| compound | symmetry | functional | result |
|---|---|---|---|
| RhAg2F6 | P42/mnm | r²SCAN | magnetization 0.087 T; Fermi-level spin polarization -100 % |
| SnRh4Y3 | R-3m | r²SCAN | magnetization 0.037 T; Fermi-level spin polarization 9 % |
| Ag2YF6 | Immm | r²SCAN | magnetization 0.094 T; Fermi-level spin polarization -100 % |
| Ca5Sb3 | P63/mcm | r2SCAN+rVV10 | magnetization 0.045 T; Fermi-level spin polarization -22 % |
| PuCs2Se3 | C2/c | r2SCAN+rVV10 | magnetization 0.19 T |
| PuPaGe2O8 | I-4m2 | r²SCAN | magnetization 0.35 T |
| Tutton salt Cs2Co(SO4)2·6H2O | - | r2SCAN+U | magnetization 0.096 T |